First-principles data

F3Ge3O4P (R3, No. 146), (11-20) face, top layer GeF, then O, from the bulk band edges
functional: HSE06
CBM depth below vacuum: 2.36 eV

alpha-cristobalite GeO2 (P41212), (101) surface, 8.2 Å film
functional: HISS
CBM depth below vacuum: 4.25 eV

alpha-manganese sulfate, (110) face, top layer half a plane of Mn, then O, from the bulk band edges
functional: HSE06
CBM depth below vacuum: 1.27 eV

Ca2MgSe3 (Immm, No. 71), (100) face, 8.1 Å thick film
functional: PBEsol
CBM depth below vacuum: 3.24 eV

Ba3P2 (Ia-3), (332) surface, ending in Ba over Ba, half a plane of P, Ba2P2, Ba3P2 (out of Ba5P2) and Ba, from the bulk band edges
functional: HSE06
CBM depth below vacuum: 1.28 eV

BaZnO2 (barium zincate) (Pna21, No. 33), (010) face, 7.3 Å thick film
functional: r2SCAN
CBM depth below vacuum: 1.61 eV

CaCu2S2 (P-3m1, No. 164), (10-12) face, top layer S, then Cu, from the bulk band edges
functional: HSE06
CBM depth below vacuum: 2.49 eV

BaBiCu (P-6m2, No. 187), (11-20) face, 4.6 Å thick film
functional: r2SCAN+SOC
CBM depth below vacuum: 2.36 eV